First-principles data

According to HSEsol, BaCdS$_{2}$ in Pnma has a volume of the unit cell (Z = 4) of 420.5 Å³. At the r²SCAN+rVV10 level, Ta$_{2}$Te in P4/nmm shows a unit cell volume (6 atoms) of 129.2 Å³. According to DFT-PBEsol, Mg3Nb2O8 in R-3m has a unit-cell volume (hexagonal axes, 39 atoms) of 465.7 Å³ and a volume per atom of 11.94 Å³. According to DFT-r2SCAN, NaZnAl$_{2}$N$_{3}$ in P6$_{3}$/mmc has a conventional cell volume of 159.7 Å³, a number of atoms in the cell of 14 and a volume per atom of 11.41 Å³. According to DFT-PBEsol, NbPdSi in Pnma has a unit cell volume (Z = 4) of 177.8 Å³. At the r²SCAN+rVV10 level, La$_{2}$PoTe in R$\bar{3}$m shows a volume of the conventional unit cell (hexagonal axes) of 420.5 Å³, a number of atoms in the cell of 12 and a volume per atom of 35.04 Å³. According to DFT-HSE06, Nb$_{4}$Cu$_{3}$ in P6/mmm has a unit cell volume (7 atoms) of 106.6 Å³. At the DFT-PBE level, Ti2ZnB2 in Cmmm shows a conventional cell volume (Z = 2) of 112.8 Å³ and a volume per atom of 11.28 Å³.